Computed values

trigonal Ga2PSb [P3m1, trigonal] by DFT (PBEsol) => unit cell volume 96.67 Å³, number of formula units Z 1